Calculated properties

| formula | space group | theory | lowest zone-center optical phonon frequency (negative if imaginary) [cm^-1] |
|---|---|---|---|
| Ba4AsSe3 | Pm-3m | PBEsol | 45.79 |